DFT results

We ran r²SCAN on monoclinic ordered Mg$_{0.25}$Hg$_{0.25}$Zn$_{0.5}$Te$_{0.25}$Se$_{0.75}$ in Cc and found that its unit cell volume is 852.2 Å³ and its number of atoms in the cell is 32.

When hexagonal SrNiCuSi in P$\bar{6}$m2 is calculated with r²SCAN, the unit cell volume (Z = 2) is 151.1 Å³.

When trigonal ScYO$_{3}$ in P3m1 is calculated with PW91, the unit cell volume (Z = 1) is 62.26 Å³.

We ran r2SCAN+rVV10 on trigonal Zr$_{2}$Hf$_{2}$PtSe$_{10}$ in P3m1 and found that its unit cell volume is 370.2 Å³ and its number of formula units Z is 1.

When orthorhombic Ru$_{3}$NiSi$_{8}$ in Cmmm is calculated with PET-OMat-S (machine-learned potential), the unit cell volume (Z = 2) is 356.2 Å³.

We ran r²SCAN on UCoGa in P-62m and found that its unit cell volume (Z = 3) is 149.7 Å³.

We ran r²SCAN on rhombohedral NiPbO$_{3}$ in R$\bar{3}$ and found that its unit cell volume (hexagonal axes) is 458.1 Å³ and its number of formula units Z is 6.

We ran r²SCAN on rhombohedral Zn$_{3}$GaAl$_{4}$ in R$\bar{3}$m and found that its unit cell volume (hexagonal axes) is 374.4 Å³ and its number of atoms in the cell is 24.

We ran PET-OMAD-S (machine-learned potential) on monoclinic Ti$_{3}$Cu$_{2}$Al$_{4}$ in C2/m and found that its unit cell volume is 266.9 Å³ and its number of atoms in the cell is 18.

When hexagonal Nb$_{4}$GaC$_{2}$P in P$\bar{6}$m2 is calculated with HISS, the unit cell volume is 110.2 Å³ and the number of formula units Z is 1.

When HfZrVS6 in P3m1 is calculated with PBEsol, the unit cell volume (Z = 1) is 172.7 Å³.

When PbAs2O4 in P21/c is calculated with r²SCAN, the unit cell volume (Z = 4) is 488.3 Å³.

When orthorhombic CuGa$_{2}$O$_{4}$ in Imma is calculated with r2SCAN+U, the unit cell volume is 861.8 Å³ and the number of atoms in the cell is 84.

We ran r2SCAN+SOC on orthorhombic Mo$_{2}$Al in Fmmm and found that its unit cell volume is 184.5 Å³, its number of atoms in the cell is 12 and its volume per atom is 15.37 Å³.

We ran PET-MAD-S 1.6 (machine-learned potential) on tetragonal Sb$_{2}$S$_{2}$Te in I4/mmm and found that its unit cell volume is 256.2 Å³, its number of formula units Z is 2 and its volume per atom is 25.62 Å³.

When MgSr2Al7 in P-4m2 is calculated with PBEsol, the unit cell volume is 223.5 Å³, the number of formula units Z is 1 and the volume per atom is 22.35 Å³.

We ran Stillinger-Weber (force field) on tetragonal ordered ZnS$_{0.8}$Te$_{0.2}$ in I$\bar{4}$m2 and found that its unit cell volume (20 atoms) is 433.6 Å³.

When rhombohedral Na$_{2}$Sb$_{2}$SeS$_{3}$ in R$\bar{3}$m is calculated with HSE06, the unit cell volume (hexagonal axes) is 1126 Å³, the number of formula units Z is 6 and the volume per atom is 23.46 Å³.

When monoclinic RbB$_{2}$F$_{7}$ in Cm is calculated with r2SCAN+rVV10, the unit cell volume (20 atoms) is 274.2 Å³.

We ran HSE06 on Na2MnH2O in Cc and found that its unit cell volume (24 atoms) is 302.9 Å³.

When monoclinic Na$_{3}$Bi$_{2}$InS$_{6}$ in C2/m is calculated with r²SCAN, the unit cell volume (Z = 2) is 551.8 Å³.

When rhombohedral AgBiP$_{2}$Se$_{6}$ in R$\bar{3}$ is calculated with vdW-DF-cx, the unit cell volume (hexagonal axes, Z = 6) is 1495 Å³.

When CsPbBr2Cl in P4/mmm is calculated with PBE, the unit cell volume (Z = 1) is 207.6 Å³.

We ran r2SCAN+rVV10 on monoclinic La$_{4}$IrPtI$_{2}$ in P2/m and found that its unit cell volume is 256.7 Å³, its number of formula units Z is 1 and its volume per atom is 32.09 Å³.

We ran r²SCAN on rhombohedral Ti$_{3}$Ta$_{2}$Al$_{2}$ in R$\bar{3}$m and found that its unit cell volume (hexagonal axes) is 356.8 Å³ and its number of formula units Z is 3.

When monoclinic Sr$_{2}$ZnTeO$_{6}$ in C2/m is calculated with r2SCAN+D4, the unit cell volume is 249.5 Å³ and the number of formula units Z is 2.

When trigonal PtAuNi$_{2}$Si$_{2}$ in P3m1 is calculated with PET-OMat-S (machine-learned potential), the unit cell volume (Z = 1) is 85.44 Å³ and the volume per atom is 14.24 Å³.

We ran PBEsol on SrNi2In2 in C2/m and found that its unit cell volume is 207.5 Å³ and its number of formula units Z is 2.

We ran r²SCAN on orthorhombic HfMoMn in Imma and found that its unit cell volume is 197.9 Å³, its number of formula units Z is 4 and its volume per atom is 16.49 Å³.

When In2GaNpCl6 in R3 is calculated with r2SCAN+U, the unit cell volume (hexagonal axes, 30 atoms) is 980.7 Å³.

When orthorhombic InSbSe$_{3}$ in Cmc2$_{1}$ is calculated with LDA, the unit cell volume is 510.7 Å³ and the number of atoms in the cell is 20.

When D019 Fe$_{3}$Sn is calculated with HISS, the unit cell volume is 119.2 Å³ and the number of atoms in the cell is 8.